{"formula": "CsCl-type MgLa", "xc": "r2SCAN meta-GGA", "unit cell volume [Å³]": 62.92, "number of atoms in the cell": 2, "volume per atom [Å³]": 31.46}
{"formula": "SnFe₃Ge", "sg": "R3̄m, No. 166", "xc": "r2SCAN meta-GGA", "volume of the conventional unit cell (hexagonal axes, Z = 6) [Å³]": 458.7, "volume per atom [Å³]": 15.29}
{"formula": "rock-salt SnSe", "xc": "PET-OMAD-S (machine-learned potential)", "cell volume V (8 atoms) [Å³]": 210.3}
{"formula": "BaMgTe2", "sg": "Pnma", "xc": "DFT (PBEsol)", "unit cell volume [Å³]": 567.1, "number of atoms in the cell": 16, "volume per atom [Å³]": 35.45}
{"formula": "Cu₅Pt₃", "sg": "Cmmm, No. 65", "xc": "r2SCAN-L", "unit-cell volume [Å³]": 214.2, "number of atoms in the cell": 16}
{"formula": "Co₄FeTi", "sg": "F4̄3m, No. 216", "xc": "r2SCAN meta-GGA", "unit cell volume [Å³]": 287.5, "number of formula units Z": 4}
{"formula": "Cd₂Sr₃As₂Se₂", "sg": "R3̄m, No. 166", "xc": "r2SCANh", "cell volume (hexagonal axes) [Å³]": 756.8, "number of formula units Z": 3, "volume per atom [Å³]": 28.03}
{"formula": "Ga₂RhY₈", "sg": "C2/m, No. 12", "xc": "r2SCAN meta-GGA", "unit cell volume (22 atoms) [Å³]": 590.7}
{"formula": "AuCu₂Zr", "sg": "Fm3̄m, No. 225", "xc": "SCAN", "conventional cell volume (Z = 4) [Å³]": 240.3}
{"formula": "FeRuZrSi", "sg": "F4̄3m, No. 216", "xc": "DFT (PBEsol)", "unit-cell volume (16 atoms) [Å³]": 218.5}
{"formula": "Tl₆Hg", "sg": "R3̄, No. 148", "xc": "r2SCAN+rVV10", "cell volume V (hexagonal axes) [Å³]": 591.4, "number of formula units Z": 3}
{"formula": "Ga₂AlPAs₂", "sg": "I4̄m2, No. 119", "xc": "GFN1-xTB (tight binding)", "unit-cell volume (12 atoms) [Å³]": 272.0}
{"formula": "InBAs₂", "sg": "R3m, No. 160", "xc": "DFT (PBE)", "unit cell volume (hexagonal axes, Z = 3) [Å³]": 255.8, "volume per atom [Å³]": 21.31}
{"formula": "MoVB₃", "sg": "Cmcm, No. 63", "xc": "r2SCAN meta-GGA", "cell volume (20 atoms) [Å³]": 176.2}
{"formula": "LiGaS2", "sg": "Amm2", "xc": "SOGGA", "cell volume (Z = 8) [Å³]": 620.9}
{"formula": "MgHg2CdS4", "sg": "I-42m", "xc": "r2SCAN+rVV10", "volume of the unit cell (16 atoms) [Å³]": 393.8}